Computed values

When rhombohedral AlMg$_2$O$_6$V (R3, #146) is calculated with r2SCAN meta-GGA, the powder d is 8.96 pm/V, the largest d with pump and harmonic polarised alike is 17.9 pm/V and the Miller ratio is 0.152 pm/V.
When half-Heusler CoSnTa is calculated with r2SCAN meta-GGA, the powder d is 56.6 pm/V, the largest d with pump and harmonic polarised alike is 77.3 pm/V, the refractive index is 4.402 and the Miller ratio is 0.009 pm/V.
When CaMg2WN4 (Pmn21) is calculated with r2SCAN meta-GGA, the powder d is 3.61 pm/V, the largest d with pump and harmonic polarised alike is 4.86 pm/V and the Miller ratio is 0.075 pm/V.
When K2Se3 (Cmc21) is calculated with r2SCAN meta-GGA, the powder d is 227 pm/V, the largest d with pump and harmonic polarised alike is 380 pm/V and the Miller ratio is 2.102 pm/V.
When triclinic Nb$_3$O$_{24}$Y$_{11}$ (P1, #1) is calculated with r2SCAN meta-GGA, the powder d is 0.69 pm/V, the largest d with pump and harmonic polarised alike is 1.13 pm/V and the Miller ratio is 0.020 pm/V.
When tetragonal BeSe$_2$Zn (I$\bar{4}$2d, #122) is calculated with r2SCAN meta-GGA, the powder d is 9.29 pm/V, the largest d with pump and harmonic polarised alike is 12.7 pm/V and the Miller ratio is 0.074 pm/V.
When cubic NbRhSn (F$\bar{4}$3m, #216) is calculated with r2SCAN meta-GGA, the powder d is 147 pm/V, the largest d with pump and harmonic polarised alike is 201 pm/V, the refractive index is 4.656 and the Miller ratio is 0.017 pm/V.
When ferrielectric CIPS is calculated with r2SCAN meta-GGA, the powder d is 5.45 pm/V, the largest d with pump and harmonic polarised alike is 8.40 pm/V and the Miller ratio is 0.034 pm/V.